CaZn5 (P6/mmm) / DFT-r2SCAN / CIELAB lightness L*: 84 / a* (CIELAB colour): -3 / CIELAB yellow-blue coordinate b*: 0.00 / chroma (C*$_{ab}$): 3
Mg$_8$Ag$_6$Al (R-3, rhombohedral) / DFT-r2SCAN / CIELAB lightness L*: 84 / a* (CIELAB colour): 3 / CIELAB yellow-blue coordinate b*: 3 / chroma (C*$_{ab}$): 4